CsScTeSe (R3m) was studied in r²SCAN+rVV10 shifted to the HSE06 gap, where its refractive index at long wavelengths equals 2.58, its electronic permittivity equals 6.67, its refractive index at 589 nm equals 3.11, its birefringence at long wavelengths equals 0.167, its birefringence at 589 nm equals 0.575 and its onset of direct absorption at 1 per μm equals 2.22 eV. U2PdGa3 (Cm) was studied in DFT-r2SCAN, where its magnetic moment equals 0.00 μB per atom. Within DFT-HSE06, the (110) face of MoNiB2 (P2_1/m) (11.6 Å thick) is found to have a density of states within about 0.2 eV of the Fermi level of 0.272 states/eV per atom. EuPdGe3 (I4mm) (on the lattice of EuNiGe3) was studied in DFT-PBEsol, where its computed band gap equals 0.00 eV. Within DFT-r2SCAN, CaEuCu2Sb2 (P-3m1) is found to have an interband ε2 (3 eV) of 10 and an interband ε2 (5 eV) of 7.2. Within DFT-r2SCAN, LiAc2IrO6 (R-3) is found to have a sizes of spin moments (with spin-orbit coupling, Ir) of 0.74 μB and a net spin moment (with spin-orbit coupling) of 1.79 μB per formula unit. quadruple perovskite NdCu3Ru4O12 was studied in r²SCAN+U, where its nearest neighbours (Cu–O) equals 1.97 Å, its nearest neighbours (Ru–O) equals 2.00 Å and its nearest neighbours (Nd–O) equals 2.62 Å. Within DFT-r2SCAN, YZnAl (P-6m2) is found to have a daylight through a 10 nm film of 41 %, a width of hyperbolic range of 0.00 eV and a mean interband ε2 from 800 to 2500 nm of 23. ordered Sn0.5Ge1.5C (P3m1) ((0001)-plane biaxial strain: -0.8%) was studied in DFT-r2SCAN, where its lowest optical phonon at the zone centre (negative if imaginary) equals 70.17 cm⁻¹. The (10-11) surface of CaZn2As2 (P-3m1) (ending in Zn over As) was studied in DFT-r2SCAN, where its outer atoms move out from slab middle (Zn) equals -0.54 Å. Within r²SCAN+SOC, ZrNb3O6 (R-3) (remark: The undoped crystal's own electrons and holes change the coefficient by 10 μV/K or more up to 10¹⁸ per cm³ at 900 K, and the second set's often at heavier doping and lower temperature too. Those values hang on the gap, and on giving electrons and holes the same relaxation time. r2SCAN usually makes a gap too narrow. HSE06 gives these bands a gap of 1.93 eV) is found to have a undoped conductivity over relaxation time (600 K) of 8e-05 ×10¹⁸ per Ω m s and a undoped conductivity over relaxation time (900 K) of 0.0054 ×10¹⁸ per Ω m s. Within r²SCAN+rVV10, amorphous Ge–Sb–Te (43 at.% Ge, 23 at.% Sb and 34 at.% Te) (remark: a learned potential made the glass) is found to have a density of 5.677 g/cm³, a Young's modulus of 34.623 GPa, a mean coordination of 3.170, a mean bond length of 2.684 Å and a formation energy of 0.089 eV/atom.